We ran r²SCAN on hexagonal scandium aluminate (ScAlO3) in P63/mmc and found that its volume of the unit cell is 103.5 Å³, its number of atoms in the cell is 10 and its volume per atom is 10.35 Å³. We ran LDA on orthorhombic ScInN2 in Pmmn and found that its conventional cell volume is 92.81 Å³ and its number of formula units Z is 2. We ran MS0 on hexagonal YIn3 in P63/mmc and found that its cell volume V (8 atoms) is 195.1 Å³. When monoclinic Ta2Ir3Co3 in Pm is calculated with PET-OMat-S (machine-learned potential), the unit cell volume (Z = 1) is 109.6 Å³.